1. hexagonal LaGa2(0001)/polar orthorhombic ZrO2(100) interface: r²SCAN+rVV10 with HSE06 band edges (remark: this method failed a lab check: a barrier's change between two metals on one substrate) Schottky barrier height for electrons 0.83 eV, Schottky barrier height for holes 4.67 eV
2. h-boron nitride: r²SCAN+rVV10 ρ 2.34 g/cm^3, signed distance to the hull of all other phases (positive above) -1248 meV/atom, atomization energy per atom 6.94 eV per atom [lab value: density = 2.25 g/cm³ (layered, graphite-like), cohesive energy = 6.6 eV per atom (hexagonal)]
3. Br6CuRb2Rh in P-3m1, trigonal: r²SCAN+rVV10 effective mass of conduction electrons within the a–b plane 0.76 m₀, electron effective mass along [001] 3.4 m₀
4. Sc2Mg2Zn in I4/mmm: r2SCAN CIELAB lightness 83, CIELAB a* 1, b* value 7, CIELAB chroma 7